Calculated properties

HSE06 predicts that CuCPS in R3m has a volume of the unit cell (hexagonal axes) of 245.8 Å³ and a number of formula units Z of 3.
PBE gives ZrMoTi2O8 in C222 a volume of the unit cell (Z = 2) of 306.5 Å³.
r2SCAN gives rock salt vanadium(III) nitride a volume of the unit cell (Z = 4) of 69.47 Å³ and a volume per atom of 8.684 Å³.
r2SCAN predicts that TlTcZr2 in Fm-3m has a volume of the unit cell of 321.3 Å³, a number of atoms in the cell of 16 and a volume per atom of 20.08 Å³.